First-principles data

| Formula | Symmetry | Case | lab value | Method | Remark | Result |
|---|---|---|---|---|---|---|
| YCu4P2 | P42/mnm | (001) surface, 5.6 Å film | - | HSE06 | - | computed band gap 0.00 eV |
| CaZnLaAg | P4mm | - | - | HSE06 | - | lowest optical phonon at the zone centre (negative if imaginary) 74.87 cm⁻¹ |
| Dy(SeO3)Cl | Pnma | evaluated at temperature T = 300 K | - | r2SCAN | - | lattice thermal conductivity 2.2 W/(m K); isotopically pure lattice thermal conductivity 2.2 W/(m K); lattice thermal conductivity in 100 nm grains 1.7 W/(m K); lattice thermal diffusivity 1.2 mm²/s; isochoric heat capacity 1.81 MJ/(m³ K); heat capacity weighted anharmonic linewidth percent of frequency 2.9 |
| MgC2 | P4_2/mnm | - | formation enthalpy = 87.864 kJ/mol (298 K) | r2SCAN | - | formation energy 0.31 eV/atom |
| Ti2MnTe6 | C2/m | 2D sheet, 2-layer | - | TM | - | computed band gap 0.00 eV |
| Hf(0001)/single-layer WSi2N4 contact | - | - | - | r2SCAN+rVV10 | - | unrelaxed work of separation 0.312 J/m²; spacing 3.72 Å; work function of the contact 4.46 eV; change of vacuum level on adding the sheet -0.822 eV |
| Sc2Nb3Si4 | P2_1/c | - | - | r2SCAN | - | permittivity at 633 nm (ε1) 4.5; permittivity at 633 nm (ε2) 20 |
| hexagonal ZnTiO3 | - | O_i | - | r2SCAN with HSE06 band edges | - | transition level above valence band (+2/+1) 0.57 eV; transition level below conduction band (+2/+1) 4.20 eV; transition level above valence band (+1/0) 1.11 eV; transition level below conduction band (+1/0) 3.66 eV; transition level above valence band (0/-2) 2.65 eV; transition level below conduction band (0/-2) 2.12 eV |
| ZnIBr2 | P1 | - | - | r2SCAN+rVV10 | - | electrons per atom (filled shells, Zn 3d) 10; band centre from the valence band top (filled shells, Zn 3d) -6.16 eV; electrons per atom (filled shells, I 5p) 5.0; band centre from the valence band top (filled shells, I 5p) -1.61 eV; electrons per atom (filled shells, Br 4p) 5.6; band centre from the valence band top (filled shells, Br 4p) -2.19 eV |
| La0.46Si0.41Sr0.08Y0.05O1.32N0.23 glass | - | - | - | a learned potential | - | density 4.839 g/cm³; number density 66.809 atoms/nm³; mean coordination of the cations 5.842 |
| TlBa3IrO6 | R-3c | - | - | r2SCAN | - | energy above hull 0.0 meV/atom; cohesive energy 5.01 eV/atom; density 8.32 g/cm³; formation energy with spin-orbit coupling -2.061 eV/atom |
| ZrGe2(021) (Cmcm)/Ag2BaS2(0001) (P-3m1) Schottky contact | - | - | - | r2SCAN+rVV10 with HSE06 band edges | this method failed a lab check: a barrier's change between two metals on one substrate | electron barrier 0.948 eV; hole barrier 1.04 eV |
| PbSn5S6 | C2/m | - | - | PBEsol | - | density 5.731 g/cm³; mean distance to the nearest neighbour 2.853 Å; lattice constant a 7.066 Å; lattice constant b 12.23 Å; lattice constant c 7.065 Å; β of the conventional cell 109.5 ° |
| C14 Laves phase BaMg2 | - | - | - | r2SCAN | - | interband ε2 (0.5 eV) 75; interband ε2 (0.75 eV) 63; interband ε2 (1 eV) 43; interband ε2 (1.25 eV) 30; interband ε2 (1.5 eV) 19; interband ε2 (2 eV) 9.0 |
| Mg3PtAl3Ge2 | P-62m | - | - | r2SCAN | - | formation energy -0.50 eV/atom |
| C7H10B2O5 | P-1 | - | - | r2SCAN+rVV10 | - | nearest neighbours (H–O) 0.97 Å; nearest neighbours (C–H) 1.08 Å; nearest neighbours (B–O) 1.36 Å; nearest neighbours (C–C) 1.39 Å; nearest neighbours (C–O) 1.40 Å |
| Nb4FeIr3 | I4/mmm | - | - | HSE06 | - | formation energy -0.28 eV/atom |
| Co2Pt9Cu | P4/mmm | - | - | r2SCAN | - | volume 14.5 Å³/atom |
| Sc6IrCo5 | Cmmm | uniaxial strain ∥ [001]: +1.5% | - | HSE06 | - | magnetic moment 0.09 μB/atom |
| Pt substituting for Ni at the NiSi(100)/Si(111) interface | - | 1.3 × 10¹⁴ atoms per square centimeter | - | HSE06 | an idealized interface; the same calculation in r2SCAN failed its lab check | shift of the electron barrier (doped less clean) 0.02 eV |
| orthorhombic YF3 | - | Hf_Y | - | r2SCAN with HSE06 band edges | - | transition level above valence band (+1/0) 7.93 eV; transition level below conduction band (+1/0) 2.33 eV; transition level above valence band (-2/-3) 9.89 eV; transition level below conduction band (-2/-3) 0.36 eV |
| BaAl4O7 | C2/c | - | - | r2SCAN | - | magnetic moment 0.00 μB/atom |
| wurtzite MnN (10-11) | - | - | - | r2SCAN | perhaps lowered by a distortion | surface energy 1.30 J/m2 |
| Cd2SiO4 | I-42m | - | - | PBEsol | without LO-TO splitting | highest zone-center phonon 882 cm-1 |